Calculated properties

According to AMSET without the carriers' screening of phonons (r2SCAN's bands fitted to HSE06's, with spin-orbit coupling), orthorhombic MoWTeSe₃ (No. 31) (temperature: 600, bands: hse06, carriers: electrons, doping: 19) has a μn at 600 K from AMSET of 236 cm²/Vs, an electron drift mobility along the second-best axis at T = 600 K from AMSET of 248 cm²/Vs, a polar optical phonon (POP) fraction of intrinsic electron scattering at 600 K of 77 %, a Fröhlich scattering rate for electrons in the pristine material at 600 K of 8.5 per ps, an electron drift mobility μ computed using AMSET at a carrier density of 10¹⁹ cm⁻³ and 600 K of 100 cm²/Vs and a σ (AMSET, ne = 10¹⁹ cm⁻³, T = 600 K) of 160 S/cm.